We ran r2SCAN on Fe5Ni2Pt intermetallic (space group I4/mmm) and found that its average partial charge on iron by Bader partitioning is 0.39 e, its average partial charge on nickel by Bader partitioning is -0.35 e and its average partial charge on platinum by Bader partitioning is -1.28 e. When B1 Cu1 S2 (space group P2_1) is calculated with r2SCAN with spin–orbit coupling (remark: The undoped crystal's own electrons and holes change the coefficient by 10 μV/K or more up to 10¹⁸ per cm³ at 900 K, and the second set's often at heavier doping and lower temperature too. Those values hang on the gap, and on giving electrons and holes the same relaxation time. r2SCAN usually makes a gap too narrow. HSE06 gives these bands a gap of 1.96 eV), the Seebeck coefficient at zero doping and T = 600 K is -377 uV/K and the Seebeck coefficient at zero doping and T = 900 K is -262 uV/K. We ran PBEsol on Ru5Ni (space group P4/mmm) and found that its min. optical phonon freq. at Γ (imag. as negative) is 109.8 cm⁻¹. When Ba3 C3 Co1 N3 (space group P6_3/m) (300 K) is calculated with r2SCAN, the lattice contribution to the thermal conductivity is 2.8 W/m-K, the lattice thermal conductivity κ_pure of isotopically pure material is 2.8 W/m-K, the phonon thermal conductivity for a grain size of 100 nm is 1.8 W/m-K, the lattice thermal diffusivity α_L is 1.8 mm²/s and the ρc_v is 1.51 MJ/(m³ K). We ran LDA on the (10-11) surface plane of strontium osmium oxide SrOs2O6 (space group P-31m) (10.2 Å thick layer) and found that its calculated electronic band gap is 0.00 eV. We ran PET-OMAD-S+D3(BJ) (machine-learned potential) on 2H-WSe2 (under +3% shear between [11-20] and [0001]) and found that its total energy per atom referenced to zero strain is 1.427 meV atom⁻¹ and its τ is 0.775 GPa. When electrons in Ag5 As1 F2 O4 (space group Amm2) is calculated with r2SCAN with spin–orbit coupling (remark: The undoped crystal's own electrons and holes change the coefficient by 10 μV/K or more up to 10¹⁹ per cm³ at 300 K, up to 10¹⁹ at 600 K and up to 10²⁰ at 900 K, and the second set's often at heavier doping and lower temperature too. Those values hang on the gap, and on giving electrons and holes the same relaxation time. r2SCAN usually makes a gap too narrow. HSE06 gives these bands a gap of 1.15 eV), the thermoelectric power (TEP) at 900 K with doping of 1e+18 per cubic centimetre is -74 uV/K, the thermoelectric power (TEP) at 900 K with doping of 1e+19 per cubic centimetre is -78 uV/K and the thermoelectric power (TEP) at 900 K with doping of 1e+20 per cubic centimetre is -97 uV/K. When Pd1 S1 Se2 Y4 (space group P2/m) is calculated with r2SCAN, the electric field gradient V_zz at S is -1.19 ×10²¹ V/m², the η_Q(S) is 0.80, the magnitude of C_Q(S) is 2.00 MHz and the frequency of the uppermost S NQR line is 1.10 MHz.